Computed values

We ran HSE on Tl3TbEr2Se6 [C2/m] (remark: 4f levels left out) and found that its theoretical lowest direct bandgap is 2.15 eV, its theoretical SOC-corrected band gap is 1.56 eV and its theoretical minimum direct band gap with spin-orbit coupling is 1.92 eV.
When orthorhombic GaVO4 [Cmcm] is calculated with r2SCAN+U, the theoretical lowest direct bandgap is 3.64 eV.
When orthorhombic Rb2WSe4 [Pnma] is calculated with HSE, the theoretical lowest direct bandgap is 2.00 eV, the theoretical SOC-corrected band gap is 1.97 eV and the theoretical minimum direct band gap with spin-orbit coupling is 1.97 eV.
When cubic Fr2KYAt6 [Fm-3m] is calculated with HSE, the theoretical lowest direct bandgap is 3.55 eV, the theoretical SOC-corrected band gap is 2.81 eV and the theoretical minimum direct band gap with spin-orbit coupling is 2.81 eV.
When monoclinic Cs6ZnFeO5 [Cm] is calculated with HSE, the theoretical lowest direct bandgap is 2.63 eV.
When C10H24ClGaN2O2 [P-1] is calculated with HSE, the theoretical lowest direct bandgap is 6.37 eV and the theoretical SOC-corrected band gap is 6.34 eV.
We ran HSE on rhombohedral La3PrZr4O14 [R-3m] (remark: 4f levels left out) and found that its theoretical lowest direct bandgap is 5.54 eV.
When orthorhombic TeS7Br2 [Pnma] is calculated with HSE, the theoretical lowest direct bandgap is 2.94 eV, the theoretical SOC-corrected band gap is 2.85 eV and the theoretical minimum direct band gap with spin-orbit coupling is 2.87 eV.